Simulation summary

Crystal & Symmetry & Functional & Result \\
\hline
Cs4AuHF2 & P2/m & r2SCAN+rVV10 shifted to the HSE06 gap & refractive index at 589 nm (at 28° from c) 1.84; refractive index at 589 nm (at 46° from a) 1.84; refractive index at 589 nm (along b) 1.85 \\
CeNH & F-43m & r2SCAN shifted to the HSE06 gap & refractive index at long wavelengths 2.97; electronic permittivity 8.82; refractive index at 589 nm 3.47; onset of direct absorption at 1 per μm 2.70 eV; calculated onset above band gap 0.12 eV; onset of direct absorption at 10 per μm 2.73 eV \\